{"formula": "TiAuZn", "sg": "P-62m", "xc": "DFT (r2SCAN)", "magnetisation [T]": 0.053, "spin polarisation at Fermi level [%]": 4}
{"formula": "BaCaZn2", "sg": "Pmc21", "xc": "DFT (r2SCAN)", "volume [Å³/atom]": 32.2}
{"formula": "H-LaBO3", "sg": "P21/m", "case": "Zr on La's site", "xc": "r2SCAN with HSE06 band edges", "remark": "further charges may be stable", "emission width at 300 K (hole capture at charge 0) [eV]": 0.74}
{"formula": "NbCu₂Al", "sg": "Fm3̄m", "xc": "PET-OMat-S (machine-learned potential)", "volume [Å³/atom]": 14.2}
{"formula": "InF₃ (indium(III) fluoride)", "sg": "Im3̄", "xc": "DFT (r2SCAN)", "field gradient Vzz (In) [×10²¹ V/m²]": -0.137, "field gradient's asymmetry (In)": 0.00, "quadrupole coupling size (In) [MHz]": 2.56, "highest NQR line (In) [MHz]": 0.426, "field gradient Vzz (F) [×10²¹ V/m²]": 12.8, "field gradient's asymmetry (F)": 0.14}
{"formula": "Cs₄PbO₄", "sg": "P2₁/c", "xc": "r2SCAN+rVV10", "field gradient Vzz (Pb) [×10²¹ V/m²]": 5.07, "field gradient's asymmetry (Pb)": 0.88}
{"formula": "Cu₃FeS₄", "sg": "I4̄2m", "xc": "DFT (r2SCAN)", "site moments (Fe) [μB]": 3.27}
{"formula": "Sc₄Ru₇Ge₆", "sg": "Im3̄m", "xc": "DFT (r2SCAN)", "resistivity rise at 300 K [% per K]": 0.36, "resistivity at 77 K [μΩ cm]": 14, "resistivity of 8nm wire along best of three axes at 300 K [μΩ cm]": 120, "current weighted mean free path at 300 K [nm]": 3.1, "Drude lifetime at 300 K [fs]": 10, "electronic thermal conductivity by Wiedemann Franz at 300 K [W/(m K)]": 7.7}
{"formula": "Nb₂Ti₃Mo₄", "sg": "P3̄m1", "xc": "SevenNet-l3i5 (machine-learned potential)", "formation energy [eV/atom]": -0.18}
{"formula": "Ac2Ir5B4", "sg": "Fmmm", "xc": "DFT (r2SCAN)", "mean Bader basin volume (Ac) [Å³]": 21.2, "mean Bader basin volume (Ir) [Å³]": 18.1, "mean Bader basin volume (B) [Å³]": 8.1}
{"formula": "Na₂CuSiS₄", "sg": "I4̄", "xc": "DFT (r2SCAN)", "magnetisation [T]": 0.071}
{"formula": "BaPtO₃ (barium platinate)", "sg": "P6₃cm", "xc": "DFT (r2SCAN)", "density [g/cm³]": 8.15, "energy above competing phases [meV/atom]": -73, "cohesive energy [eV/atom]": 4.99}
{"formula": "RuZn2Ga", "sg": "P21/m", "xc": "DFT (r2SCAN)", "interband ε2 (3 eV)": 13, "interband ε2 (5 eV)": 15}
{"formula": "Tl₈S₃I₂", "sg": "C2/m", "xc": "r2SCAN+rVV10", "energy above hull [meV/atom]": 73, "cohesive energy [eV/atom]": 2.83, "density [g/cm³]": 7.25, "formation energy with spin-orbit coupling [eV/atom]": -0.371}
{"formula": "MgZrSb₂", "sg": "P3̄m1", "case": "Cu substituting for Mg, 1-in-9 replacement", "xc": "r2SCAN+SOC", "density of states within about 0.4 eV of the Fermi level [states/eV per atom]": 0.307}
{"formula": "NbMo2Te6", "sg": "C2/m", "xc": "r2SCAN+rVV10", "volume [Å³/atom]": 26.5}
{"formula": "orthorhombic IrSi(011)/orthorhombic InPO₄(010)", "xc": "r2SCAN+rVV10", "shortest distance across [Å]": 1.69, "interface dipole [eV]": -2.61}
{"formula": "KTi₃F₉", "sg": "C2", "xc": "r2SCAN+U", "formation energy [eV/atom]": -3.51}
{"formula": "Tl₄VCl₇", "sg": "C2/m", "xc": "r2SCAN+U+rVV10 shifted to the HSE06 gap", "refractive index at 589 nm (along b)": 2.07, "refractive index at 589 nm (at 10° from c)": 2.12, "refractive index at 589 nm (nearly perpendicular to the bc plane)": 2.25}
{"formula": "GdCoC", "sg": "P4₂/mmc", "xc": "DFT (r2SCAN)", "bulk modulus [GPa]": 130}
{"formula": "orthorhombic SiS₂(110) on monoclinic ZrS₃(001)", "xc": "r2SCAN+rVV10 with HSE06 band edges", "valence offset (film less substrate) [eV]": -0.297, "conduction offset (film less substrate) [eV]": 1.61}
{"formula": "Ti₃Sn", "sg": "Pm3̄m", "xc": "DFT (r2SCAN)", "mean Bader charge (Ti) [e]": 0.61, "mean Bader charge (Sn) [e]": -1.82}
{"formula": "BaS₂ (barium disulfide)", "sg": "C2/c", "case": "P substituting for S", "xc": "r2SCAN+rVV10 with HSE06 band edges", "emission width at 300 K (hole capture at charge -1) [eV]": 0.41}
{"formula": "EuCl₃·6H₂O", "sg": "P2/c", "xc": "r2SCAN+rVV10", "electrons per atom (filled shells, H 1s)": 0.4, "band centre from the valence band top (filled shells, H 1s) [eV]": -6.22, "electrons per atom (filled shells, Cl 3p)": 5.5, "band centre from the valence band top (filled shells, Cl 3p) [eV]": -0.59}
{"formula": "NaGdTiO4", "sg": "Pbcm", "xc": "hybrid DFT (HSE06)", "computed band gap [eV]": 4.23}
{"formula": "Ca₄Mg₄Si₃Ge", "sg": "I4mm", "case": "biaxially strained by +1.5% in the (001) plane", "xc": "DFT (r2SCAN)", "computed smallest direct gap [eV]": 0.275}
{"formula": "NdRu₂B₂", "sg": "Fddd", "xc": "DFT (r2SCAN)", "resistivity times mean free path along worst axis [×10⁻¹⁶ Ω m²]": 33.8}
{"formula": "AgZnF5", "sg": "P-1", "xc": "DFT (r2SCAN)", "electrons per atom (filled shells, Ag 4d)": 8.9, "band centre from the valence band top (filled shells, Ag 4d) [eV]": -3.64, "electrons per atom (filled shells, Zn 3d)": 9.9, "band centre from the valence band top (filled shells, Zn 3d) [eV]": -3.56, "electrons per atom (filled shells, F 2p)": 5.6, "band centre from the valence band top (filled shells, F 2p) [eV]": -2.90}
{"formula": "MnWB₄", "sg": "Immm", "xc": "optB88-vdW", "magnetic moment [μB/atom]": 0.46}
{"formula": "La₂PdGa₃", "sg": "Fmmm", "xc": "DFT (r2SCAN)", "mean interband ε2 from 800 to 2500 nm": 34}
{"formula": "Cs₃Mn₂Cl₇", "sg": "I4/mmm", "xc": "r2SCAN+U+rVV10", "electron effective mass [m_e]": 1.30}
{"formula": "ZnBeTe₂", "sg": "P3m1", "xc": "r2SCAN+rVV10", "electron mass (in the ab plane) [m_e]": 0.36, "electron mass (along c) [m_e]": 0.46}